DFT results

[r2SCAN with HSE06 band edges] Na/InGaAs2(110) interface (remark: this method failed a lab check: a barrier's change between two contacts on one III–V crystal; this method failed a lab check: a barrier's change between two nitrides or other such compounds on Si or Ge): electron Schottky barrier = -0.350 eV, hole Schottky barrier = 0.868 eV
[DFT (PBEsol)] Sc-Au-Al compound Sc3AuAl2 (space group P4/mmm, tetragonal): single-crystal elastic constant C33 = 113.8 GPa, single-crystal elastic constant C44 = 72.04 GPa, Poisson's ratio νH in the Hill approximation = 0.304, longitudinal sound speed in the polycrystalline material = 5.070 km/s, transverse elastic wave velocity in the polycrystal = 2.689 km/s, ΘD (elastic) = 336.1 K